First-principles data

compound & symmetry & method & result & lab value \\
\hline
Na4SrSb2 & R-3m & r²SCAN+rVV10 & energy above the ground-state hull 29 meV/atom; energy of cohesion 2.46 eV per atom; mass density 3.41 g/cm^3; heat of formation with spin-orbit effects included -0.732 eV per atom & - \\
tetragonal SrCuO2 & - & DFT (r2SCAN) & modulus of elasticity in shear 74.4 GPa; Young's modulus E 186 GPa; Poisson's ratio ν 0.25; mass density 5.78 g/cm^3; K 119 GPa; universal anisotropy index (5G_V/G_R + K_V/K_R − 6) 0.61 & SrCuO2 (Cmcm): density = 5.32 g/cm³ (single crystal, X-ray density) \\
CuMn2O6 & P-31m & r²SCAN+U+rVV10 & Pugh ratio (K/G) 1.89; compressional wave velocity 5.14 km s⁻¹; shear wave velocity 2.86 km s⁻¹; mean sound speed 3.19 km s⁻¹; Debye temperature T_D 436 K; κ_L,min 1.3 W m⁻¹ K⁻¹ & - \\
CaLaIrO6 & P-31c & DFT (r2SCAN) & ρλ along the worst axis 63.8 ×10⁻¹⁶ Ω m²; transport spin polarisation 100 % & - \\